compound  symmetry  case  functional  result  expt.
α-quartz SiO$_2$  -  +1% biaxial strain in the (0001) plane  DFT (LDA)  electron effective mass m* 0.62 m_0  SiO2 (amorphous): electron mass 0.5 m_e (film, tunnelling effective mass, thermally grown thin oxide, Fowler-Nordheim tunnelling)
BaIn$_4$ intermetallic  I4/mmm  -  DFT (r2SCAN)  bandwidth of hyperbolic dispersion 0.17 eV; C*$_{ab}$ 4; L* colour parameter 82; a* (+ red, − green) -1; CIELAB b* -4; lowest plasma energy ħω_p over all polarisations 2.54 eV  -